Computed values

Ag<sub>3</sub>HfLiTe<sub>4</sub> [P-43m] by PET-MAD-S 1.6 (machine-learned potential) -> cell volume V (Z = 1) 274.7 Å³
CaNi<sub>2</sub>O<sub>8</sub>V<sub>2</sub> [R-3] by PBE+U -> cell volume V (hexagonal axes) 463.7 Å³, number of atoms in the cell 39
CaF<sub>2</sub> [P4/mmm] by PET-MAD-S 1.6+D3(BJ) (machine-learned potential) -> conventional cell volume 40.30 Å³, number of atoms in the cell 3, volume per atom 13.43 Å³
Cd2Zn3Se5 [Imm2] by PET-OMAD-S (machine-learned potential) -> cell volume V 490.4 Å³, number of formula units Z 2
HgMgSe<sub>2</sub> [C2/m] by SG4 -> conventional cell volume (8 atoms) 189.7 Å³
Be4Si2O7(OH)2 [Cmc21] by revPBE -> cell volume (68 atoms) 646.7 Å³, volume per atom 9.510 Å³
HfPtSe<sub>2</sub>Te<sub>2</sub> [Pm] by rVV10 -> volume of the conventional unit cell 160.3 Å³, number of formula units Z 1
BaSi<sub>16</sub>Sr<sub>7</sub> [Pm] by PET-OMat-S (machine-learned potential) -> unit cell volume (24 atoms) 634.1 Å³
Cu<sub>3</sub>Ta<sub>4</sub> [P6/mmm] by PBEsol -> conventional cell volume 104.2 Å³, number of formula units Z 1
ScNaV2O7 [C2] by r2SCAN -> volume of the conventional unit cell 299.7 Å³, number of formula units Z 2
Nb<sub>2</sub>Si [I4/mcm] by PET-OMAD-S (machine-learned potential) -> conventional cell volume (12 atoms) 192.4 Å³, volume per atom 16.03 Å³
CaGe<sub>3</sub>Ir [I4mm] by SG4 -> unit cell volume 191.6 Å³, number of atoms in the cell 10
CuPY [I4<sub>1</sub>md] by r2SCAN -> unit cell volume 210.2 Å³, number of formula units Z 4
O<sub>7</sub>Ru<sub>2</sub>Sr<sub>2</sub> [Fd-3m] by r2SCAN -> conventional cell volume 1138 Å³, number of formula units Z 8
SrAg2GaGe [Imm2] by r2SCAN -> unit-cell volume (Z = 2) 218.0 Å³, volume per atom 21.80 Å³
Dy<sub>5</sub>Sb<sub>2</sub> [Cmcm] by r²SCAN+rVV10 -> volume of the unit cell (28 atoms) 785.7 Å³
GeInP [P6<sub>3</sub>mc] by PET-MAD-S 1.6 (machine-learned potential) -> conventional cell volume (Z = 2) 133.2 Å³
Sr2Mn2CmO7 [I4/mmm] by r2SCAN -> conventional cell volume (24 atoms) 294.5 Å³, volume per atom 12.27 Å³
PPbSr [P-6m2] by PBEsol -> unit cell volume (3 atoms) 85.72 Å³
HfN<sub>3</sub>RuTi [I4mm] by r²SCAN+SOC -> unit cell volume (12 atoms) 125.7 Å³, volume per atom 10.48 Å³
NTi by PBEsol -> volume of the conventional unit cell 74.30 Å³, number of formula units Z 4, volume per atom 9.287 Å³
BaCo<sub>2</sub>GeO<sub>6</sub> [P-1] by r²SCAN+U -> volume of the conventional unit cell 500.8 Å³, number of atoms in the cell 40
Al<sub>7</sub>AsP<sub>6</sub> [R3m] by LDA -> unit-cell volume (hexagonal axes, Z = 3) 860.0 Å³
AgBr<sub>2</sub>ClGaH<sub>2</sub>Si<sub>3</sub> [P-1] by r2SCAN -> volume of the conventional unit cell 441.8 Å³, number of atoms in the cell 20, volume per atom 22.09 Å³